Calculated properties

crystal & symmetry & case & functional & remark & result \\
\hline
amorphous La2O3 & - & interstitial Ti, mean over sites & r2SCAN meta-GGA & the same calculation in HSE06 failed its lab check; a learned potential made the glass & (+4/+3) level relative to the valence band maximum 2.67 eV; (+3/+2) level relative to the valence band maximum 3.00 eV; (+2/+1) level relative to the valence band maximum 3.23 eV; (+1/0) level relative to the valence band maximum 3.29 eV; (+4/+2) level relative to the valence band maximum 2.83 eV; (+3/+1) level relative to the valence band maximum 3.12 eV \\
AlIn$_{2}$P$_{3}$ & No. 164 & - & WC & - & electronic DOS in a window of about ±0.2 eV centered on the Fermi energy 0.488 states/eV per atom \\
2D heterostructure LaOI/In2Se3-tet & - & - & r²SCAN+rVV10 & - & E$_{b}$ 10.4 meV/Å^2; vertical distance between the layers 3.69 Å; interfacial dipole -0.0558 eV \\
SrLa4As5 & Immm & - & r²SCAN+rVV10 & - & interband imaginary permittivity ε″ at 3 eV 5.8; interband imaginary permittivity ε″ at 5 eV 6.9 \\
La$_{10}$OSe$_{14}$ & No. 142 & - & r²SCAN+rVV10 & - & E$_{form}$ -2.47 eV atom⁻¹ \\
BiIn2GaS6 & P21/m & F on S's site, site 2e at 0.46 0.25 0.73, in the growth that favours it most & r²SCAN+rVV10 with HSE06 band edges & further charges may be stable & formation energy E$_{f}$ of the defect with charge +1 for a Fermi level at the top of the valence band -0.98 eV; formation energy E$_{f}$ of the defect with charge -1 for a Fermi level at the top of the valence band 3.92 eV \\
BeAl2S4 & Fd-3m & temperature: 300, grain: 20 & Boltzmann equation in PET-MAD, on a structure that the potential relaxed and DFT didn't & - & κ$_{C}$/(κ$_{P}$ + κ$_{C}$) at 300 K (phonon BTE, ML potential) 4.03 %; relative contribution of four-phonon processes to the scattering of heat-carrying modes at 300 K, from the Boltzmann transport equation with a machine-learned potential 3.6 %; cutoff MFP giving half of the total lattice thermal conductivity at 300 K by the BTE with a machine-learned force field 46.8 nm; lattice thermal conductivity κ$_{a}$ at 300 K (Boltzmann transport, ML potential) 12.91 W/(m K); b-axis lattice thermal conductivity at 300 K (machine-learned interatomic potential, phonon BTE) 12.91 W/(m K); κ$_{ph}$ ∥ c (300 K, BTE, ML potential) 12.91 W/(m K) \\
AgMgPO4 & I-4 & - & r2SCAN meta-GGA & - & mean Ag on-site force constant 50 N/m; mean Mg on-site force constant 213 N/m; mean P on-site force constant 999 N/m; mean O on-site force constant 342 N/m \\